DFT results

Gd2Zn(SO4)2(TeO3)2 in P-1, triclinic
functional: DFT (r2SCAN)
valence-band effective DOS at room temperature: 3.4e+20 cm⁻³
ΔE to next VB (same spin): 0.33 eV
separation of the valence-band edges of the two spin channels: 0.02 eV

CaMn2O4 in I41/a
functional: r²SCAN+U
valence-band effective DOS at room temperature: 8.5e+19 cm⁻³
ΔE to next VB (same spin): 0.06 eV
separation of the valence-band edges of the two spin channels: 1.03 eV

NaSrCrF6 in P2_1/c, monoclinic
functional: r²SCAN+U
valence-band effective DOS at room temperature: 1.8e+21 cm⁻³
ΔE to next VB (same spin): 0.00 eV
separation of the valence-band edges of the two spin channels: 2.32 eV

C4H6N14Ni in P-1, triclinic
functional: r²SCAN+rVV10
valence-band effective DOS at room temperature: 3.2e+20 cm⁻³
ΔE to next VB (same spin): 0.08 eV
separation of the valence-band edges of the two spin channels: 0.33 eV

C5H5CuN3O5 in Pnma
functional: r²SCAN+rVV10
valence-band effective DOS at room temperature: 1.5e+21 cm⁻³
ΔE to next VB (same spin): 0.00 eV

FeCm4OS6 in P6_3mc, hexagonal
functional: DFT (r2SCAN)
valence-band effective DOS at room temperature: 4.2e+20 cm⁻³
ΔE to next VB (same spin): 0.00 eV
separation of the valence-band edges of the two spin channels: 0.48 eV

Ca2CrRuO6 in C2/m, monoclinic
functional: r²SCAN+U
valence-band effective DOS at room temperature: 2.9e+20 cm⁻³
ΔE to next VB (same spin): 0.03 eV
separation of the valence-band edges of the two spin channels: 0.12 eV

UPuO4 in R-3m, rhombohedral
functional: r²SCAN+U
valence-band effective DOS at room temperature: 2.2e+20 cm⁻³
ΔE to next VB (same spin): 0.16 eV
separation of the valence-band edges of the two spin channels: 2.50 eV

KAgUSe3 in Cmcm, orthorhombic
functional: r²SCAN+rVV10
valence-band effective DOS at room temperature: 3.5e+19 cm⁻³
ΔE to next VB (same spin): 0.03 eV
separation of the valence-band edges of the two spin channels: 0.92 eV

RbUBS4 in P2_1/m, monoclinic
functional: DFT (r2SCAN)
valence-band effective DOS at room temperature: 8.2e+20 cm⁻³
ΔE to next VB (same spin): 0.00 eV
separation of the valence-band edges of the two spin channels: 0.56 eV

Ba3YGa2O8 in C2/m, monoclinic
functional: DFT (r2SCAN)
valence-band effective DOS at room temperature: 2.7e+20 cm⁻³
ΔE to next VB (same spin): 0.00 eV
separation of the valence-band edges of the two spin channels: 0.01 eV

Np3S5 in Pnma, orthorhombic
functional: DFT (r2SCAN)
valence-band effective DOS at room temperature: 1.2e+20 cm⁻³
ΔE to next VB (same spin): 0.00 eV
separation of the valence-band edges of the two spin channels: 0.99 eV

V3W(PO4)6 in P1, triclinic
functional: r²SCAN+U
valence-band effective DOS at room temperature: 1e+21 cm⁻³
ΔE to next VB (same spin): 0.02 eV
separation of the valence-band edges of the two spin channels: 1.06 eV

CaPuTiO6 in P-31c, trigonal
functional: DFT (r2SCAN)
valence-band effective DOS at room temperature: 1.2e+21 cm⁻³
ΔE to next VB (same spin): 0.00 eV
separation of the valence-band edges of the two spin channels: 1.12 eV

Ba2V5O8(PO4)4 in Cm, monoclinic
functional: r²SCAN+U
valence-band effective DOS at room temperature: 2.2e+20 cm⁻³
ΔE to next VB (same spin): 0.00 eV
separation of the valence-band edges of the two spin channels: 1.68 eV

Li5CrBr8 in Cmmm, orthorhombic
functional: r²SCAN+U
valence-band effective DOS at room temperature: 2.4e+20 cm⁻³
ΔE to next VB (same spin): 0.00 eV
separation of the valence-band edges of the two spin channels: 0.03 eV

Pr2US5 in Pnma, orthorhombic
functional: DFT (r2SCAN)
valence-band effective DOS at room temperature: 9.9e+19 cm⁻³
ΔE to next VB (same spin): 0.00 eV
separation of the valence-band edges of the two spin channels: 1.06 eV

Cs3Mn3V4O16 in P-1, triclinic
functional: r²SCAN+U
valence-band effective DOS at room temperature: 3.7e+20 cm⁻³
ΔE to next VB (same spin): 0.34 eV
separation of the valence-band edges of the two spin channels: 1.49 eV

Cs2KNp3S8 in R3m, rhombohedral
functional: r²SCAN+rVV10
valence-band effective DOS at room temperature: 7.5e+19 cm⁻³
ΔE to next VB (same spin): 0.05 eV
separation of the valence-band edges of the two spin channels: 0.60 eV

K2VBr6 in C2/m
functional: r²SCAN+U+rVV10
valence-band effective DOS at room temperature: 1.2e+20 cm⁻³
ΔE to next VB (same spin): 0.00 eV
separation of the valence-band edges of the two spin channels: 0.04 eV